DFT results

r²SCAN gives Cu2ZnGa2S5 (C222) a formation energy from the elements of -0.76 eV per atom.

r²SCAN predicts that SrGaSn (#194) has a formation energy from the elements of -0.64 eV per atom.

r2SCAN+rVV10 predicts that MnCrS2 (#26) has a formation energy from the elements of -0.85 eV per atom.

r²SCAN predicts that LiMg4Au5Ge5 (#186) has a formation energy from the elements of -0.33 eV per atom.